[r2SCAN+U] scandium vanadium oxide ScV2O6 [Cm]: unit-cell volume (18 atoms) = 202.0 Å³
[EAM (force field)] NiAu4 intermetallic [I4/mmm]: volume of the unit cell (Z = 2) = 158.2 Å³
[SCAN] ThSF2 [Pmmn]: volume of the conventional unit cell (Z = 2) = 128.8 Å³
[r²SCAN] Ce3Ni2B2N3 [I4/mmm]: cell volume = 259.0 Å³, number of formula units Z = 2